DFT results

DFT-r2SCAN predicts that a dilute H impurity in η-N₃Ta₂ in No. 62 has a N-site substitutional solution enthalpy of H of 0.01 eV, an E_sol(H_N) at the solubility limit of 0.12 eV and a ΔV per H-for-N substitution of 0.6 Å³.